Simulation summary

Titanium-site niobium in orthorhombic TiSn7O16 (Immm) was studied in r2SCAN with HSE06 band edges (remark: further charges may be stable), where its zero-phonon line for hole capture in charge state 0 equals 2.62 eV, its reorganisation energy λ for hole capture by a centre of charge 0 equals 0.74 eV, its average phonon energy ⟨ħω⟩ for hole trapping at a defect of charge 0 equals 81 meV, its Huang–Rhys factor (lower bound) for hole capture in the 0 charge state equals 9.2 and its emission peak energy for radiative hole capture in charge state 0 equals 1.88 eV.

orthorhombic InNbTeO5(TeO3) (Pca2_1) (temp. 300 K) was studied in DFT (r2SCAN), where its third-order force as a percentage of the second-order force for classical thermal displacements equals 14, its % of heat-carrying phonon scattering from 4ph processes equals 19 and its percent of lattice heat conduction due to interband phonon tunneling equals 39.

Within r2SCAN+U, double perovskite Lu2NiMnO6 (temp. 300 K) is found to have a median phonon MFP for thermal transport of 66 nm, a median group velocity v_g of the heat carriers of 2.9 km/s and a median relaxation time of heat-carrying phonons of 19 ps.

hexagonal InGaO3 (P6_3/mmc) was studied in DFT-PBEsol, where its Voigt–Reuss–Hill shear modulus equals 76.26 GPa, its isotropic Young's modulus in the Voigt–Reuss–Hill (VRH) scheme equals 201.3 GPa, its C11 equals 278.9 GPa, its C12 equals 152.6 GPa and its C13 equals 133.6 GPa.

Within DFT (r2SCAN), CdZnS2 (I-42d) (at 300 K) is found to have a κ_ph of 10 W/m·K, an isotopically pure lattice thermal conductivity of 11 W/m·K, a lattice thermal conductivity κ_L for 100 nm grains of 4.3 W/m·K, a lattice thermal diffusivity (D_lat) of 6.2 mm²/s, a volumetric heat capacity at constant volume of 1.70 MJ/(m³ K) and a C_v-weighted anharmonic phonon linewidth as % of frequency of 1.1.

Within DFT (r2SCAN), tetragonal CaTiTaIr2 (I-4m2) is found to have an imaginary dielectric function ε_2 (interband only) at 3 eV of 11 and an imaginary dielectric function ε_2 (interband only) at 5 eV of 13.

Within DFT (r2SCAN), Cr5Ir (P4/mmm) is found to have a plasma frequency ω_p of 2.58 eV, an RMS Fermi velocity of 2.11 ×10⁵ m/s, a ρλ of 18.3 ×10⁻¹⁶ Ω m², a minimum plasma energy ħω_p of 2.13 eV, a Drude plasma energy (maximum over directions) of 2.77 eV and a ρλ product along the best axis of 15.6 ×10⁻¹⁶ Ω m².

Within DFT (LDA), WC-type MoN is found to have a minimum optical phonon frequency ω_min at the Γ point (imaginary modes negative) of 519.1 cm⁻¹.